r2SCAN gives NbSnTi2(110) [Cmcm] an electron work function of 4.20 eV. LDA predicts that ordered Mg0.5Zn0.5Se0.75Te0.25(010) [Cm] (10.4 Å thick film) (remark: doubtful: it includes the strain energy of another functional's geometry) has a surface energy of 0.48 J/m². r2SCAN+U+rVV10 gives ClCo2F3 [C2/m] a total magnetic moment per atom of 0.00 μ_B/atom. r2SCAN with spin–orbit coupling gives Hg2S3Zn [Cmc21] (remark: The undoped crystal's own electrons and holes change the coefficient by 10 μV/K or more up to 10¹⁸ per cm³ at 600 K and up to 10¹⁹ at 900 K, and the second set's often at heavier doping and lower temperature too. Those values, of which some even have their sign reversed, hang on the gap, and on giving electrons and holes the same relaxation time. r2SCAN usually makes a gap too narrow. HSE06 gives these bands a gap of 1.25 eV) an a-axis electrical conductivity per relaxation time σ/τ of the undoped material at 600 K of 0.010 ×10¹⁸ per Ω m s, an a-axis electrical conductivity per relaxation time σ/τ of the undoped material at 900 K of 0.14 ×10¹⁸ per Ω m s, an intrinsic σ/τ along b at 600 K of 0.010 ×10¹⁸ per Ω m s, an intrinsic σ/τ along b at 900 K of 0.14 ×10¹⁸ per Ω m s, an undoped electrical conductivity over relaxation time along the c axis at 600 K of 0.0098 ×10¹⁸ per Ω m s and an undoped electrical conductivity over relaxation time along the c axis at 900 K of 0.13 ×10¹⁸ per Ω m s. HSE12s predicts that TaNb [Fd-3m] has a volume of 18.0 A^3/atom. r2SCAN predicts that Ba2CuO3 [Immm] (+2.4% equibiaxial strain in (001)) has a volume of 17.5 A^3/atom. PET-OMAD-S (machine-learned potential) predicts that AlPtS2 [R-3m] has a minimum optical phonon frequency ω_min at the Γ point (imaginary modes negative) of 86.61 cm^-1. r2SCAN+U gives Ca4MnO5 [I4/m] a bulk elastic modulus of 123 GPa. r2SCAN predicts that Al2GaZn5 [Pbam] has a volume of 15.2 A^3/atom. PBEsol predicts that CuIn [P-1] (on the lattice of AuIn) has a density of states within about 0.2 eV of the Fermi energy of 0.339 states/eV per atom, a mean Fermi speed of 9.691 10⁵ m/s, a direction-averaged Drude plasma frequency of 7.178 eV and a ρ × λ (directional average) of 10.85 10⁻¹⁶ Ω m². HSE06 predicts that Be4SO3 [Imma] has an absorption edge at α = 10 μm⁻¹ of 7.733 eV, an optical reflectance for 589 nm light of 9.003 %, an index of refraction at 589 nm of 1.857, an extinction coefficient at 589 nm of 0.000, an index of refraction at 193 nm of 2.150 and an extinction coefficient at 193 nm of 0.027. r2SCAN predicts that ordered InAs0.25Sb0.75 [R3m] (same cell size and shape as In4PSb3) has a minimum optical phonon frequency ω_min at the Γ point (imaginary modes negative) of 28.91 cm^-1.